First-principles data

Task: estimate the r2SCAN+rVV10 result for NaMgN (space group R3m).
Answer: volume 15.1 Å³/atom

Task: estimate the r2SCAN+rVV10 and r2SCAN result for SrLaCuTe3 (space group Cmcm).
Answer: mean longitudinal polar phonon 18 meV

Q: What does HSE06 give for NaMgBi (space group R-3m)?
A: The mean electron effective mass is 0.06 m_e.

Q: What does PBEsol give for gadolinium orthovanadate (space group I41/amd) (remark: doubtful)?
A: The hole mass (harmonic mean over directions) is 5.370 m_e.

Q: What does r2SCAN+rVV10 give for amorphous Hf12.8Zr9.9Y7.1Sc5.7O64.5 (remark: a learned potential made the glass; this method failed its lab check; its conductivities tend to be low)?
A: The Allen-Feldman thermal conductivity at 300 K is 0.895 W/(m K) and the thermal diffusivity at 300 K is 0.358 mm²/s.

Task: estimate the r2SCAN+rVV10 result for Zr(10-10) deposited on monoclinic HfZrO4(001) [ferroelectric hafnia (100)].
Answer: shortest distance across 2.06 Å and interface dipole -0.35 eV

Q: What does r2SCAN + spin-orbit coupling give for holes in Al2GeS (space group I-42d)?
A: The Seebeck coefficient at 900 K (doping 1e+18 per cm³) is 812 μV/K, the Seebeck coefficient at 900 K (doping 1e+19 per cm³) is 616 μV/K, the Seebeck coefficient at 900 K (doping 1e+20 per cm³) is 419 μV/K and the Seebeck coefficient at 900 K (doping 1e+21 per cm³) is 229 μV/K.

Q: What does r2SCAN give for the random-alloy phase of BaNb0.5Sn0.5O3 (space group Pm-3m)?
A: The volume is 14.0 Å³/atom.

Task: estimate the HSE06 result for the half-Heusler GdPtSb(100) surface (Pt-terminated, with GdSb beneath, from the bulk band edges).
Answer: surface ionization energy 4.30 eV

Task: estimate the r2SCAN result for SrNi4As3 (space group P4/mmm).
Answer: mean Bader charge (Sr) 1.43 e, mean Bader charge (Ni) 0.10 e and mean Bader charge (As) -0.61 e

Task: estimate the PBEsol result for Zr5Tl (space group Cmmm) (+2.4% biaxial (010) strain at constant perpendicular cell length).
Answer: density of states within about 0.2 eV of the Fermi level 1.212 states/eV per atom, energy relative to the unstrained cell 15.10 meV/atom and mean in-plane stress, positive in tension 4.728 GPa

Task: estimate the HSE06 + spin-orbit coupling result for electrons in SrCa5S6 (space group C2/m).
Answer: Seebeck coefficient at 900 K (doping 1e+18 per cm³) -637 μV/K, Seebeck coefficient at 900 K (doping 1e+19 per cm³) -440 μV/K, Seebeck coefficient at 900 K (doping 1e+20 per cm³) -246 μV/K and Seebeck coefficient at 900 K (doping 1e+21 per cm³) -81 μV/K

Q: What does G0W0@r2SCAN give for Ba2NF (space group R-3m)?
A: The calculated band gap by G0W0 is 2.09 eV.

Task: estimate the LDA result for FeS (space group P-6m2) (remark: not the ground state).
Answer: net magnetic moment 0.89 μB/atom

Task: estimate the PBEsol result for WNiIrRh (space group I-4m2).
Answer: elastic constant C13 259.4 GPa, elastic constant C33 481.2 GPa, elastic constant C44 181.3 GPa, Poisson's ratio (Hill average) 0.300, longitudinal speed of sound in a polycrystal 5.593 km/s and transverse speed of sound in a polycrystal 2.991 km/s

Q: What does r2SCAN give for Pr5Co19B6 (space group P6/mmm)?
A: The formation energy is -0.14 eV/atom.